DFT results

According to r²SCAN+rVV10, amorphous Ge₂₅Sb₁₈S₅₇ (at.%) (remark: a learned potential made the glass) has a vibrational entropy at 300 K of 4.10 k_B per atom and a zero-point vibrational energy (ZPVE) of 36.4 meV atom⁻¹.